crystal; space group; method; unit cell volume (24 atoms) [Å³]
Ta₂RuPdSn₂; I4̄2d, no. 122; r2SCAN meta-GGA; 473.8